Simulation summary

Within r²SCAN, Sr2PdF6 [Cmce] is found to have a m_e* of 47.00 m₀.
C2H5KN3O3PS2 [P-1] was studied in r2SCAN+rVV10, where its S 3p electron count per atom (filled states) equals 4.6 and its S 3p-band center vs. VBM (occupied states) equals -1.35 eV.